DFT results

Sr2Ge (Fm-3m, #225); r²SCAN; vibrational entropy (50 K): 21.3 J/(mol K); vibrational entropy (100 K): 57.0 J/(mol K); vibrational entropy (200 K): 103.8 J/(mol K); vibrational entropy (298 K): 132.6 J/(mol K); vibrational entropy (600 K): 184.5 J/(mol K); vibrational entropy (1000 K): 222.6 J/(mol K)
Ag2ZnSnTe4 (I-4); r2SCAN+rVV10; vibrational entropy (50 K): 80.8 J/(mol K); vibrational entropy (100 K): 172.8 J/(mol K); vibrational entropy (200 K): 295.2 J/(mol K); vibrational entropy (298 K): 371.2 J/(mol K); vibrational entropy (600 K): 508.8 J/(mol K); vibrational entropy (1000 K): 610.4 J/(mol K)
TeSe3O (P1, #1); r2SCAN+rVV10; vibrational entropy (50 K): 34.5 J/(mol K); vibrational entropy (100 K): 78.5 J/(mol K); vibrational entropy (200 K): 143.5 J/(mol K); vibrational entropy (298 K): 187.0 J/(mol K); vibrational entropy (600 K): 270.0 J/(mol K); vibrational entropy (1000 K): 332.5 J/(mol K)
Ca2ScMoO6 (P21/c); r2SCAN+U; vibrational entropy (50 K): 7 J/(mol K); vibrational entropy (100 K): 40 J/(mol K); vibrational entropy (200 K): 121 J/(mol K); vibrational entropy (298 K): 192 J/(mol K); vibrational entropy (600 K): 344 J/(mol K); vibrational entropy (1000 K): 466 J/(mol K)
SrGeIrO6 (P-31c); r²SCAN; vibrational entropy (50 K): 14.4 J/(mol K); vibrational entropy (100 K): 46.8 J/(mol K); vibrational entropy (200 K): 114.3 J/(mol K); vibrational entropy (298 K): 173.7 J/(mol K); vibrational entropy (600 K): 306.0 J/(mol K); vibrational entropy (1000 K): 414.9 J/(mol K)
LiMnO4 (Cmcm, #63); r²SCAN; vibrational entropy (50 K): 9.6 J/(mol K); vibrational entropy (100 K): 33.0 J/(mol K); vibrational entropy (200 K): 80.4 J/(mol K); vibrational entropy (298 K): 118.8 J/(mol K); vibrational entropy (600 K): 204.0 J/(mol K); vibrational entropy (1000 K): 274.8 J/(mol K)
Li6GeBr8 (Fm-3m); r²SCAN; vibrational entropy (50 K): 90 J/(mol K); vibrational entropy (100 K): 243 J/(mol K); vibrational entropy (200 K): 460 J/(mol K); vibrational entropy (298 K): 602 J/(mol K); vibrational entropy (600 K): 856 J/(mol K); vibrational entropy (1000 K): 1047 J/(mol K)
RbPd2O3 (R-3m, #166); r²SCAN; vibrational entropy (50 K): 16.2 J/(mol K); vibrational entropy (100 K): 45.6 J/(mol K); vibrational entropy (200 K): 98.4 J/(mol K); vibrational entropy (298 K): 141.6 J/(mol K); vibrational entropy (600 K): 234.0 J/(mol K); vibrational entropy (1000 K): 307.2 J/(mol K)
Cs3TaS4 (Pnma, #62); r2SCAN+rVV10; vibrational entropy (50 K): 79.2 J/(mol K); vibrational entropy (100 K): 164.0 J/(mol K); vibrational entropy (200 K): 274.4 J/(mol K); vibrational entropy (298 K): 347.2 J/(mol K); vibrational entropy (600 K): 481.6 J/(mol K); vibrational entropy (1000 K): 582.4 J/(mol K)
Ce2Ac2O7 (Fd-3m, #227); r²SCAN; vibrational entropy (50 K): 26 J/(mol K); vibrational entropy (100 K): 86 J/(mol K); vibrational entropy (200 K): 199 J/(mol K); vibrational entropy (298 K): 287 J/(mol K); vibrational entropy (600 K): 463 J/(mol K); vibrational entropy (1000 K): 601 J/(mol K)
Fe2F5·2H2O (C2/c, #15); r2SCAN+U; vibrational entropy (50 K): 18 J/(mol K); vibrational entropy (100 K): 68 J/(mol K); vibrational entropy (200 K): 168 J/(mol K); vibrational entropy (298 K): 248 J/(mol K); vibrational entropy (600 K): 421 J/(mol K); vibrational entropy (1000 K): 560 J/(mol K)
LaCuS2 (P21/c, #14); r²SCAN; vibrational entropy (50 K): 16.0 J/(mol K); vibrational entropy (100 K): 48.0 J/(mol K); vibrational entropy (200 K): 100.4 J/(mol K); vibrational entropy (298 K): 136.4 J/(mol K); vibrational entropy (600 K): 204.0 J/(mol K); vibrational entropy (1000 K): 254.4 J/(mol K)
Lu2Cu2O5 (Pna21, #33); r²SCAN; vibrational entropy (50 K): 17.1 J/(mol K); vibrational entropy (100 K): 56.7 J/(mol K); vibrational entropy (200 K): 135.9 J/(mol K); vibrational entropy (298 K): 202.5 J/(mol K); vibrational entropy (600 K): 342.0 J/(mol K); vibrational entropy (1000 K): 452.7 J/(mol K)
chalcopyrite MgGeAs2; r²SCAN; vibrational entropy (50 K): 14.8 J/(mol K); vibrational entropy (100 K): 42.8 J/(mol K); vibrational entropy (200 K): 92.0 J/(mol K); vibrational entropy (298 K): 127.2 J/(mol K); vibrational entropy (600 K): 194.0 J/(mol K); vibrational entropy (1000 K): 244.4 J/(mol K)
TiCu3 (Pmmn); r²SCAN; vibrational entropy (50 K): 8.0 J/(mol K); vibrational entropy (100 K): 36.0 J/(mol K); vibrational entropy (200 K): 87.6 J/(mol K); vibrational entropy (298 K): 123.6 J/(mol K); vibrational entropy (600 K): 190.8 J/(mol K); vibrational entropy (1000 K): 241.2 J/(mol K)
ZnFeTi(PO4)3 (R3c); r2SCAN+U; vibrational entropy (50 K): 20 J/(mol K); vibrational entropy (100 K): 74 J/(mol K); vibrational entropy (200 K): 191 J/(mol K); vibrational entropy (298 K): 295 J/(mol K); vibrational entropy (600 K): 536 J/(mol K); vibrational entropy (1000 K): 745 J/(mol K)
Gd2NBr3 (P-1, #2); r2SCAN+rVV10; vibrational entropy (50 K): 37.2 J/(mol K); vibrational entropy (100 K): 94.2 J/(mol K); vibrational entropy (200 K): 174.0 J/(mol K); vibrational entropy (298 K): 227.4 J/(mol K); vibrational entropy (600 K): 326.4 J/(mol K); vibrational entropy (1000 K): 402.0 J/(mol K)
BaVF6 (P-1, #2); r2SCAN+U; vibrational entropy (50 K): 24.8 J/(mol K); vibrational entropy (100 K): 73.6 J/(mol K); vibrational entropy (200 K): 156.8 J/(mol K); vibrational entropy (298 K): 219.2 J/(mol K); vibrational entropy (600 K): 345.6 J/(mol K); vibrational entropy (1000 K): 444.8 J/(mol K)
Li2SnS3 (C2/c); r²SCAN; vibrational entropy (50 K): 12.0 J/(mol K); vibrational entropy (100 K): 46.8 J/(mol K); vibrational entropy (200 K): 117.6 J/(mol K); vibrational entropy (298 K): 169.8 J/(mol K); vibrational entropy (600 K): 269.4 J/(mol K); vibrational entropy (1000 K): 344.4 J/(mol K)
Cu2SiSe3 (Cc, #9); r²SCAN; vibrational entropy (50 K): 27.6 J/(mol K); vibrational entropy (100 K): 76.8 J/(mol K); vibrational entropy (200 K): 154.8 J/(mol K); vibrational entropy (298 K): 208.2 J/(mol K); vibrational entropy (600 K): 308.4 J/(mol K); vibrational entropy (1000 K): 384.0 J/(mol K)
MgSn3Te4 (P4/mmm, #123); r2SCAN+rVV10; vibrational entropy (50 K): 78.4 J/(mol K); vibrational entropy (100 K): 183.2 J/(mol K); vibrational entropy (200 K): 311.2 J/(mol K); vibrational entropy (298 K): 388.8 J/(mol K); vibrational entropy (600 K): 527.2 J/(mol K); vibrational entropy (1000 K): 628.8 J/(mol K)
ScTe (P63/mmc, #194); r²SCAN; vibrational entropy (50 K): 9.6 J/(mol K); vibrational entropy (100 K): 28.4 J/(mol K); vibrational entropy (200 K): 56.8 J/(mol K); vibrational entropy (298 K): 75.4 J/(mol K); vibrational entropy (600 K): 109.6 J/(mol K); vibrational entropy (1000 K): 134.8 J/(mol K)
Sr2LaF8 (Immm, #71); r²SCAN; vibrational entropy (50 K): 26 J/(mol K); vibrational entropy (100 K): 92 J/(mol K); vibrational entropy (200 K): 220 J/(mol K); vibrational entropy (298 K): 315 J/(mol K); vibrational entropy (600 K): 496 J/(mol K); vibrational entropy (1000 K): 635 J/(mol K)
Tb(SeO3)Cl (Pnma, #62); r²SCAN; vibrational entropy (50 K): 19.8 J/(mol K); vibrational entropy (100 K): 56.4 J/(mol K); vibrational entropy (200 K): 117.0 J/(mol K); vibrational entropy (298 K): 162.0 J/(mol K); vibrational entropy (600 K): 253.8 J/(mol K); vibrational entropy (1000 K): 327.0 J/(mol K)